Calculated properties

We ran PET-OMat-S (machine-learned potential) on Nb3Ga4 [Immm] and found that its formation energy is -0.17 eV/atom. When Zr3GeS2Se6 [P1] is calculated with LDA (remark: doubtful: it includes the strain energy of another functional's geometry), the formation energy is -1.13 eV/atom. We ran r²SCAN on TaZrMo4 [F-43m] and found that its formation energy is -0.05 eV/atom. We ran r²SCAN on CaZn2Ga4 [C2/m] and found that its formation energy is -0.23 eV/atom.